Calculated properties

PBEsol run on TiHfCAs [P4/mmm] finished: wavenumber of the lowest-lying optical phonon at the Brillouin zone centre (negative if imaginary) = -146.4 cm^-1
r2SCAN run on CaZnGeH [P4/nmm] finished: formation energy per atom = -0.45 eV per atom
r2SCAN+U run on iron(II) fluoride (FeF2) [C2/m] finished: mass per unit volume = 4.26 g/cm3, formation energy with respect to competing phases = 72 meV per atom; vs measured: FeF2 (rutile, P42/mnm): density = 4.28 g/cm³
PBEsol run on D022 niobium trialuminide finished: out-of-plane (c-axis) ρλ product = 60.71 10⁻¹⁶ Ω m²